Computed values

Within r2SCAN, tetragonal La$_2$MgSn intermetallic (space group No. 123) is found to have a resistivity times mean free path along worst axis of 30.7 ×10⁻¹⁶ Ω m².